Computed values

formula & space group & functional & result \\
\hline
SrSbF$_{7}$ & P$\bar{1}$ & r2SCAN meta-GGA & Sr RMS displacement per axis at 0 K 0.043 Å; Sb RMS displacement per axis at 0 K 0.037 Å; F RMS displacement per axis at 0 K 0.070 Å \\
NiAs-type chromium monotelluride & P6$_{3}$/mmc & r2SCAN meta-GGA & Cr RMS displacement per axis at 0 K 0.051 Å; Te RMS displacement per axis at 0 K 0.040 Å \\